Within HSE06 hybrid DFT, germanium incorporated on the indium site (Ge(In)) in melt-quenched amorphous In2O3 (mean across sites) (remark: this method missed its lab check; a learned potential made the glass; only 1 of 6 sites gave a value) is found to have an Et − EV, vertical transition 0 → +1 of 0.70 eV and a vertical defect level below Ec, charge state 0 to +1 of 1.21 eV.

NiZnGeO4 (space group P4_122, No. 91) was studied in r2SCAN+U, where its absolute value of eQV_zz/h at the nickel nucleus equals 1.67 MHz, its highest NQR transition frequency for Ni equals 0.868 MHz, its main component Vzz of the EFG tensor at Ge equals 2.10 ×10²¹ V/m², its asymmetry parameter η of the Ge EFG tensor equals 0.68, its absolute value of eQV_zz/h at the germanium nucleus equals 9.94 MHz and its highest NQR transition frequency for Ge equals 1.59 MHz.

Ru4FeHf3 (space group P4/mmm, No. 123) was studied in r2SCAN with spin–orbit coupling, where its MAE/V equals -0.65 MJ/m³, its magnetocrystalline energy equals -0.52 meV per magnetic atom and its spin magnetization equals 0.41 T.

Li2CaH4 (space group I41/amd) was studied in r2SCAN with spin–orbit coupling, where its energy separation of the spin-split valence bands equals 0.00 meV, its valence-band spin-splitting constant equals 0.00 eV Å, its conduction-band spin splitting equals 0.00 meV and its spin-splitting parameter α of the conduction band equals 0.00 eV Å.